Simulation summary

crystal & space group & method & unit-cell edge length a [Å] & c lattice constant [Å] & ρ$_{calc}$ [g/cc] & mean nearest-neighbour (NN) spacing [Å] & d$_{min}$(Mg–first shell) [Å] & distance from Mg to its farthest first-shell neighbor [Å] \\
\hline
MgZnSe2 & P3m1 & PBEsol & 4.081 & 6.707 & 4.251 & 2.472 & 2.526 & 2.581 \\